DFT results

According to hybrid DFT (HSE06), PdCu$_{12}$Ca$_{3}$O$_{16}$ [Fmm2] has a unit cell volume of 1393 Å³, a number of formula units Z of 4 and a volume per atom of 10.88 Å³.